{"formula": "Sr₂TiPt₄Sn₃", "sg": "P-4m2", "xc": "r2SCAN meta-GGA", "EFG V_zz (Sr) [×10²¹ V/m²]": 1.79, "(V_xx − V_yy)/V_zz at the Sr site": 0.58, "abs(C_Q) for Sr [MHz]": 13.2, "position of the highest-frequency peak in the strontium NQR spectrum [MHz]": 2.14, "EFG V_zz (Ti) [×10²¹ V/m²]": 1.19, "(V_xx − V_yy)/V_zz at the Ti site": 0.00}
{"formula": "BaIn₂As", "sg": "P4mm", "xc": "r²SCAN+rVV10", "EFG V_zz (Ba) [×10²¹ V/m²]": 1.80, "(V_xx − V_yy)/V_zz at the Ba site": 0.00, "abs(C_Q) for Ba [MHz]": 10.3, "position of the highest-frequency peak in the barium NQR spectrum [MHz]": 5.15, "EFG V_zz (In) [×10²¹ V/m²]": 5.52, "(V_xx − V_yy)/V_zz at the In site": 0.47}